First-principles data

1. Li4SiGeS6 (Cm), +1.5% biaxial strain in the (001) plane: r2SCAN volume 20.0 Å³/atom
2. AlInGa₂N₃As (Cm): HISS theoretical band gap 1.52 eV
3. ZrHTeI (R3m): r2SCAN+rVV10 theoretical band gap 1.47 eV
4. Na₃Ba₃As₂Bi(101̄0) surface (P6̄2m), 7.1 Å thick layer: HISS+SOC theoretical band gap 0.44 eV
5. HfZn (P4/nmm): LDA density of states within about 0.2 eV of the Fermi level 0.615 states/eV per atom, mean Fermi velocity 4.082 10⁵ m/s
6. Ni₃₄Mn₃O₄₀ (I4/mmm): r2SCAN+U formation energy -1.31 eV/atom
7. Ta₃V₈Sn (P3m1): r2SCAN interband ε2 (3 eV) 21, interband ε2 (5 eV) 13
8. Ac₂HgS₄ (C2/m): r2SCAN+rVV10 electrons per atom (filled shells, Hg 5d) 9.9, band centre from the valence band top (filled shells, Hg 5d) -6.37 eV, electrons per atom (filled shells, Ac 6d) 1.7, electrons per atom (filled shells, Ac 5f) 0.5, band centre from the valence band top (filled shells, Ac 5f) -1.93 eV, electrons per atom (filled shells, S 3p) 4.7
9. GaGeSb (P3̄m1): r2SCAN lowest optical phonon at the zone centre (negative if imaginary) 44.34 cm⁻¹
10. Sr₃ZnON₂ (P4/mmm): strained cells' stresses (r2SCAN) longitudinal modulus, as AMSET was given it 137 GPa
11. SnZnS₂ (R3̄m): PBEsol volume 19.6 Å³/atom
12. zirconium nitride iodide (ZrNI) (R3̄m), absolute temperature 600 K: r2SCAN+rVV10 lattice thermal conductivity 5.2 W/(m K), isotopically pure lattice thermal conductivity 5.2 W/(m K), lattice thermal conductivity in 100 nm grains 3.7 W/(m K), lattice thermal diffusivity 2.8 mm²/s, isochoric heat capacity 1.87 MJ/(m³ K), heat capacity weighted anharmonic linewidth percent of frequency 3.0